Computed values

[r2SCAN] Ti4BC2 (space group Cmcm): E_f = -0.8 eV per atom
[r2SCAN] Co2NiSi (space group I-4m2): interband contribution to ε_2 at 3 eV = 12, interband contribution to ε_2 at 5 eV = 6.7
[r2SCAN] La2Ni3Ga (space group P63/mmc) (remark: the magnetic order is undecided): largest local moment = 0.30 μB, saturation magnetisation μ_0M_s = 0.03 T, absolute DOS spin polarization at E_F = 18 %, magnetic energy difference ΔE = E_other − E_FM (lowest-energy other order) = 1 meV per magnetic atom
[HSE06] HgCd3Se3Te (space group P3m1): computed band gap = 0.5 eV
[r2SCAN] Li2Ti6O13 (space group C2/m), at 300 K: κ_L,a = 3.3 W/mK, phonon thermal conductivity along b = 6.2 W/mK, phonon thermal conductivity parallel to c = 5.2 W/mK
[r²SCAN+rVV10] KLiPbCl6 (space group P312): volume = 28 Å³/atom
[r2SCAN] SrRhPdSnSb (space group P4/nmm): R(450 nm) = 36 %, R(550 nm) = 54 %, R(633 nm) = 58 %, R(650 nm) = 59 %
[HSE06] MnPd5S (space group P4/mmm): largest local magnetic moment (spin contribution) = 4.428 μB
[r2SCAN] Hf5C4O (space group C2/m) (remark: metallic, and in good metals electrons carry most of the heat): bulk modulus divided by modulus of rigidity = 1.30, longitudinal wave speed c_L = 6.15 km/s, transverse sound velocity = 3.79 km/s, mean acoustic wave velocity = 4.18 km/s, T_D = 538 K, minimum lattice contribution to the thermal conductivity = 1.4 W/mK
[r2SCAN] Zr2PtAl3 (space group P63/mmc): shear modulus G = 93 GPa, tensile modulus = 230 GPa
[r2SCAN] YbAlO3 (space group Pnma), T = 300 K: median mean free path Λ of thermal energy carriers = 83 nm, median v_g (heat carriers) = 3.2 km/s, median τ of heat-carrying phonons = 25 ps
[PBEsol] Hf2N2Se (space group Immm): transverse acoustic velocity v_T in polycrystalline form = 2.643 km/s, Θ_D (elastic) = 340.4 K
[r²SCAN with HSE06 band edges] BaSi6ON8 (space group Imm2), Mn_Si defect, crystallographic site 8e, x/a = 0.2, y/b = 0.34, z/c = 0.97: unpaired electron number in the q = +1 state = 2, unpaired electron number in the q = 0 state = 3, unpaired electron number in the q = -1 state = 4, unpaired electron number in the q = -2 state = 5, unpaired electron number in the q = -3 state = 4
[HSE06] La2MgVO6 (space group R-3): computed E_g^dir = 2.90 eV
[r²SCAN+rVV10] Zn2Sn2Sb3As (space group C2): density ρ = 5.69 g/cc, signed distance to the hull of all other phases (positive above) = 11 meV/atom, E_coh = 2.81 eV per atom
[r2SCAN] Pd2Ag4Au3 (space group C2/m): CIELAB lightness = 80, CIELAB a* = 2, b* (CIELAB color) = 5, CIE 1976 a,b chroma = 6
[HSE06 + SOC] InS (space group P-6m2): undoped a-axis Seebeck coefficient at 900 K = -790 μV K⁻¹
[r2SCAN] BaAgSi2 (space group Cmcm): average Bader charge of Ba = 1.23 e, average Bader charge of Ag = -0.28 e, average Bader charge of Si = -0.47 e
[r2SCAN] TaSi2 (space group I4/mmm): 5d-projected local density of states at the Fermi level per eV per tantalum atom = 0.47, 3p-projected local density of states at the Fermi level per eV per silicon atom = 0.12
[r²SCAN+rVV10] C6H12N4O6 (space group P21/c): electron effective mass m_n* (density of states) = 7.3 m0, N_c at room temperature = 4.9e+20 cm⁻³, gap to the next-higher conduction band = 0.00 eV, m_h = 14 m0, hole density-of-states effective mass = 14 m0, valence band effective density of states N_v at room temperature = 1.3e+21 cm⁻³
[r²SCAN+rVV10] Na2Sn2Se3 (space group C2/c), (20-1) facet: surface formation energy = 0.3 J/m²
[HSE06] HgUI6 (space group P-1): computed E_g^dir = 2.27 eV
[HSE06] Ba3P4O13 (space group P-1), (010) surface, ending in half a plane of Ba over O, from the bulk band edges: surface EA = -0.5 eV
[r2SCAN] YZnGa3 (space group C2): interband contribution to ε_2 at 3 eV = 21, interband contribution to ε_2 at 5 eV = 7.6
[r²SCAN+rVV10] RbLiBeI4 (space group P21/m): average Bader charge of Rb = 0.85 e, average Bader charge of Li = 0.90 e, average Bader charge of Be = 1.62 e, average Bader charge of I = -0.84 e
[r²SCAN+rVV10] AgAuBr3 (space group P-1): NN Au–Br separation = 2.52 Å, NN Ag–Br separation = 2.71 Å
[r2SCAN] Ti2Ta4V (space group P-1): NN Ti–V separation = 2.68 Å, NN Ta–V separation = 2.74 Å
[HSE06] VW2 (space group I4/mmm), (001) surface, 18.5 Å film: computed band gap = 0.0 eV
[r²SCAN+rVV10] La8As3Se4 (space group C2/m): 5d-projected local density of states at the Fermi level per eV per lanthanum atom = 0.66, 4f-projected local density of states at the Fermi level per eV per lanthanum atom = 0.095, 4s-projected local density of states at the Fermi level per eV per arsenic atom = 0.002, 4p-projected local density of states at the Fermi level per eV per arsenic atom = 0.082, 4p-projected local density of states at the Fermi level per eV per selenium atom = 0.042
[r²SCAN with HSE06 band edges] Ni3Si/Si(001), with La segregation (remark: this method failed its lab check): Φ_Bn = 0.45 eV, Φ_Bp = 0.66 eV
[PBEsol] zircon-type LaVO4, at a pressure of 1.5 GPa: lowest Γ-point phonon frequency excluding acoustic modes (imaginary reported as negative) = 69.71 cm^-1, average high-frequency dielectric constant = 4.281, directionally averaged long-wavelength refractive index = 2.069, double refraction (n_e − n_o) = 0.226
[r²SCAN+DMFT at 600 K with a fixed double counting] MnAu4 (space group I4/m), double counting: fixed, bands: r2scan, kelvin: 600: magnetic-ion share of the DMFT DOS at the gap edge where that share is smaller (0 if gapless or if a wide band sets the gap) = 0.00 %, DMFT lasting moment m averaged over the Mn sites = 3.90 μB